DFT results

| Formula | Symmetry | Theory | Distance to the convex hull [meV atom⁻¹] | Cohesive energy per atom [eV atom⁻¹] | Density of states at the Fermi level [per eV per atom] | Band value of the electronic specific heat coefficient [mJ/(mol K²)] | Density [g cm⁻³] | experiment |
|---|---|---|---|---|---|---|---|---|
| Ni2Si | Pnma | r2SCAN | 0.0 | 5.19 | 0.47 | 3.33 | 7.56 | density = 7.2 g/cm³ (290 K) |
| La4ScZn5 | P4/mmm | r2SCAN | 28 | 3.03 | 0.98 | 23.2 | 6.24 | - |